formula & system & functional & calculated largest E$_{g}$ near the Fermi energy [eV] & calculated electronic gap between occupied and empty levels [eV] & experiment \\
\hline
wurtz-kesterite Li$_{2}$CoSnS$_{4}$ & substitutional Zn on the Li site (site 2 of 2), 1 out of 8 & N12 & 0.454 & 0.000 & undoped Li2CoSnS4 (monoclinic, Pc): band gap = 2.42 eV \\